Computed values

compound  symmetry  functional  result
Ga(NH3)F3  Aem2  r²SCAN+rVV10 shifted to the HSE06 gap  na(589 nm) 1.49; refractive index n along [010] at λ = 589 nm 1.50; refractive index nc at 589 nm 1.50
BrCl2MnRb  R-3m  r²SCAN+U+rVV10 shifted to the HSE06 gap  ordinary index no at 589 nm (E ⊥ c) 1.78; refractive index nc at 589 nm 1.80
F6HK2Tl  P-1  r²SCAN shifted to the HSE06 gap  index of refraction at 589 nm almost perpendicular to the ab-plane 1.48; real part of the refractive index at 589 nm with the electric field 21° off the a axis 1.52; refractive index at 589 nm in a direction 12° from the b axis 1.55
PbCdIn2Cl6 (lead cadmium indium chloride)  P4mm  r²SCAN shifted to the HSE06 gap with spin–orbit coupling  ordinary index no at 589 nm (E ⊥ c) 2.08; refractive index nc at 589 nm 2.13
BaZn2V2O8  P-3  r²SCAN shifted to the HSE06 gap  ordinary index no at 589 nm (E ⊥ c) 1.86; refractive index nc at 589 nm 1.90
NiAs-type MgTe  P63/mmc  r²SCAN+rVV10 shifted to the HSE06 gap  ordinary index no at 589 nm (E ⊥ c) 3.09; refractive index nc at 589 nm 3.12
CsNaMg2P2 (cesium sodium magnesium phosphide)  P4mm  r²SCAN+rVV10 shifted to the HSE06 gap  ordinary index no at 589 nm (E ⊥ c) 2.85; refractive index nc at 589 nm 2.88
AtCl2Cs  R-3m  r²SCAN shifted to the HSE06 gap with spin–orbit coupling  ordinary index no at 589 nm (E ⊥ c) 1.77; refractive index nc at 589 nm 2.33
Li2ThSnBr8  P-1  r²SCAN+rVV10 shifted to the HSE06 gap  refractive index at 589 nm in a direction 30° from the b axis 1.97; real part of the refractive index at 589 nm with the electric field 38° off the a axis 2.06; n (λ = 589 nm, E at 11° to c) 2.10
LiTlNbCl6 (lithium thallium niobium chloride)  P-31c  r²SCAN+rVV10 shifted to the HSE06 gap  ordinary index no at 589 nm (E ⊥ c) 1.82; refractive index nc at 589 nm 1.97
Li2PbUCl8 (lithium lead uranium chloride)  P-1  r²SCAN+U shifted to the HSE06 gap  refractive index at 589 nm in a direction 35° from the b axis 1.73; real part of the refractive index at 589 nm with the electric field 42° off the a axis 1.81; n (λ = 589 nm, E at 28° to c) 1.81
GaHSiSr  P3m1  r²SCAN shifted to the HSE06 gap  ordinary index no at 589 nm (E ⊥ c) 4.90; refractive index nc at 589 nm 3.96
Tl3FeCl5 (thallium iron chloride)  I422  r²SCAN+U+rVV10 shifted to the HSE06 gap  ordinary index no at 589 nm (E ⊥ c) 2.13; refractive index nc at 589 nm 2.09
Na3TbHo2S6 (sodium terbium holmium sulfide)  C2/m  r²SCAN shifted to the HSE06 gap  n(589 nm, E ⊥ ab) 2.22; refractive index n along [010] at λ = 589 nm 2.36; na(589 nm) 2.36
F6GeHg3Te2  C2/m  r²SCAN+rVV10 shifted to the HSE06 gap  real part of the refractive index at 589 nm with the electric field 24° off the a axis 2.33; refractive index n along [010] at λ = 589 nm 2.58; n (λ = 589 nm, E at 34° to c) 2.67
C17H16AgClN2  P-1  r²SCAN+rVV10 shifted to the HSE06 gap  n (λ = 589 nm, E at 39° to c) 1.75; refractive index at 589 nm in a direction 55° from the b axis 1.83; real part of the refractive index at 589 nm with the electric field 36° off the a axis 1.89